Meep, on r²SCAN with the gap of HSE06 run on paramelaconite (Cu4O3) finished: wire-grid PER at 248 nm = 21.3 dB, wire grid polarizer transmission (248 nm) = 52 %
Meep, on r²SCAN with the gap of HSE06 run on tetragonal Ga2SiTe [I-42d] finished: wire-grid PER at 248 nm = 32.8 dB, wire grid polarizer transmission (248 nm) = 51 %
Meep, on r²SCAN run on hexagonal TaSnS2 [P-6m2] finished: wire-grid PER at 248 nm = 57.8 dB, wire grid polarizer transmission (248 nm) = 41 %